{"compound": "BaCaCu8P4", "space_group": "C2/m, #12", "method": "PBEsol", "cell volume [Å³]": 441.3, "number of atoms in the cell": 28, "volume per atom [Å³]": 15.76}
{"compound": "K3CeBi2Se6", "space_group": "C2/m", "method": "r2SCAN+rVV10", "cell volume [Å³]": 728.4, "number of atoms in the cell": 24}
{"compound": "SrCaAlNbO6", "space_group": "F-43m, #216", "method": "HSE06", "cell volume (40 atoms) [Å³]": 459.0}
{"compound": "CaCoGa5", "space_group": "P4/mmm, #123", "method": "r²SCAN", "cell volume [Å³]": 119.6, "number of atoms in the cell": 7, "volume per atom [Å³]": 17.08}
{"compound": "CaAu2Zn3", "space_group": "C2/m, #12", "method": "r²SCAN", "cell volume (24 atoms) [Å³]": 468.2}
{"compound": "Ge4SSe3", "space_group": "Pm, #6", "method": "rev-vdW-DF2", "cell volume [Å³]": 183.5, "number of atoms in the cell": 8}
{"compound": "NiIr2Zn4", "space_group": "I4/mmm, #139", "method": "r²SCAN", "cell volume [Å³]": 200.9, "number of formula units Z": 2, "volume per atom [Å³]": 14.35}
{"compound": "Ir4MgZnAl2", "space_group": "I4/mmm, #139", "method": "r²SCAN", "cell volume [Å³]": 219.0, "number of atoms in the cell": 16}